Computed values

Sc4AsTe3 in Cmmm was studied in r2SCAN, where its 3d-projected local density of states at the Fermi level per eV per scandium atom equals 0.96, its 4s-projected local density of states at the Fermi level per eV per arsenic atom equals 0.004, its 4p-projected local density of states at the Fermi level per eV per arsenic atom equals 0.031, its 5s-projected local density of states at the Fermi level per eV per tellurium atom equals 0.004 and its 5p-projected local density of states at the Fermi level per eV per tellurium atom equals 0.060.
wadeite-type K2Si4O9 was studied in HSE06, where its calculated electronic band gap equals 6.59 eV.